DFT results

r2SCAN run on Ru4Cu3NaO12 in Im-3 finished: vibrational entropy (50 K) = 12 J/(mol K), vibrational entropy (100 K) = 72 J/(mol K), vibrational entropy (200 K) = 222 J/(mol K), vibrational entropy (298 K) = 358 J/(mol K), vibrational entropy (600 K) = 658 J/(mol K), vibrational entropy (1000 K) = 902 J/(mol K)
r2SCAN run on Heusler Pd2MnAl in Fm-3m finished: vibrational entropy (50 K) = 13.6 J/(mol K), vibrational entropy (100 K) = 44.8 J/(mol K), vibrational entropy (200 K) = 97.6 J/(mol K), vibrational entropy (298 K) = 134.0 J/(mol K), vibrational entropy (600 K) = 201.2 J/(mol K), vibrational entropy (1000 K) = 252.0 J/(mol K)
r2SCAN run on HfS2 in P2_1/m finished: vibrational entropy (50 K) = 8.4 J/(mol K), vibrational entropy (100 K) = 26.1 J/(mol K), vibrational entropy (200 K) = 60.3 J/(mol K), vibrational entropy (298 K) = 85.8 J/(mol K), vibrational entropy (600 K) = 135.0 J/(mol K), vibrational entropy (1000 K) = 172.8 J/(mol K)
r2SCAN run on CuNa2P in Cmcm finished: vibrational entropy (50 K) = 12.0 J/(mol K), vibrational entropy (100 K) = 43.6 J/(mol K), vibrational entropy (200 K) = 96.0 J/(mol K), vibrational entropy (298 K) = 132.0 J/(mol K), vibrational entropy (600 K) = 199.6 J/(mol K), vibrational entropy (1000 K) = 250.0 J/(mol K)
r2SCAN+U run on CoZn2O4 in P4_122 finished: vibrational entropy (50 K) = 5.6 J/(mol K), vibrational entropy (100 K) = 26.6 J/(mol K), vibrational entropy (200 K) = 78.4 J/(mol K), vibrational entropy (298 K) = 125.3 J/(mol K), vibrational entropy (600 K) = 229.6 J/(mol K), vibrational entropy (1000 K) = 314.3 J/(mol K)
r2SCAN+rVV10 run on In6Se7 in P21/m finished: vibrational entropy (50 K) = 100 J/(mol K), vibrational entropy (100 K) = 242 J/(mol K), vibrational entropy (200 K) = 437 J/(mol K), vibrational entropy (298 K) = 560 J/(mol K), vibrational entropy (600 K) = 784 J/(mol K), vibrational entropy (1000 K) = 949 J/(mol K)
r2SCAN run on Zn4OS3 in P-43m finished: vibrational entropy (50 K) = 21.6 J/(mol K), vibrational entropy (100 K) = 68.0 J/(mol K), vibrational entropy (200 K) = 156.0 J/(mol K), vibrational entropy (298 K) = 222.4 J/(mol K), vibrational entropy (600 K) = 352.8 J/(mol K), vibrational entropy (1000 K) = 452.0 J/(mol K)
r2SCAN run on GaInMg3O6 in R3m finished: vibrational entropy (50 K) = 8 J/(mol K), vibrational entropy (100 K) = 35 J/(mol K), vibrational entropy (200 K) = 110 J/(mol K), vibrational entropy (298 K) = 183 J/(mol K), vibrational entropy (600 K) = 345 J/(mol K), vibrational entropy (1000 K) = 478 J/(mol K)